Simulation summary

orthorhombic RbTlLi2Cd2Te4 (C222, No. 21) by HSE06 -> volume of the unit cell (Z = 2) 634.7 Å³, volume per atom 31.74 Å³
Cu3ZnScTe4 (P-43m) by r²SCAN+rVV10 -> conventional cell volume 225.5 Å³, number of atoms in the cell 9
triclinic CsPb2PdBr8 (P-1, No. 2) by r²SCAN+rVV10 -> cell volume V 382.9 Å³, number of formula units Z 1, volume per atom 31.91 Å³
zinc-blende MgSe (F-43m) by MACE-MPA-0 (machine-learned potential) -> cell volume (8 atoms) 216.7 Å³, volume per atom 27.09 Å³
monoclinic Cl2·H2O (P21, No. 4) by r²SCAN+D4 -> unit-cell volume 167.0 Å³, number of formula units Z 2
tetragonal In2Se (I4/mmm, No. 139) by r²SCAN (remark: doubtful: it relaxed to a cell whose proportions differ from the given one's by over 8%) -> unit cell volume (6 atoms) 189.8 Å³
triclinic Ba2V2O7 (P-1, No. 2) by r²SCAN -> unit cell volume 721.2 Å³, number of formula units Z 4, volume per atom 16.39 Å³
Mg6AgSn (P4/mmm) by optB88-vdW -> volume of the unit cell (8 atoms) 170.0 Å³